First-principles data

r²SCAN predicts that the (103) LaScSi surface (space group I4/mmm, no. 139) (half a layer of Sc termination above Si) has a mean of the two principal surface stresses (tension positive) of 0.8 N/m.

r²SCAN predicts that the (100) Pt₂B surface (space group Pnnm, no. 58) (half a layer of Pt termination above B) has a mean of the two principal surface stresses (tension positive) of 1.3 N/m.

r²SCAN predicts that the (102̄) Ag₂F₅ surface (space group P1̄, no. 2) (F termination above F and F) has a mean of the two principal surface stresses (tension positive) of 0.5 N/m.

r²SCAN predicts that the (100) MnCu₄Sn surface (space group F4̄3m, no. 216) (half a layer of Mn termination above 2 Cu) has a mean of the two principal surface stresses (tension positive) of 0.1 N/m.

r²SCAN predicts that the (100) surface of SrIrP (space group P213) (ending in P over Sr) has a mean of the two principal surface stresses (tension positive) of 0.6 N/m.